First-principles data

Calculations on MnNiP in P-62m with DFT-PBEsol yield a current-weighted carrier mean free path ℓ (300 K) of 12 nm and an absolute spin polarisation of the current of 0.0 %.
Calculations on tetragonal LaFe₂P₂ in I4/mmm with DFT-r2SCAN yield a bare plasma frequency ωpl of 2.03 eV, a Fermi velocity vF (rms) of 2.46 ×10⁵ m/s, a bulk resistivity × electron mean free path of 31.5 ×10⁻¹⁶ Ω m², a smallest principal plasma frequency of 1.98 eV, a max. plasma freq. of 2.13 eV and a ρλ product along the best axis of 31.4 ×10⁻¹⁶ Ω m².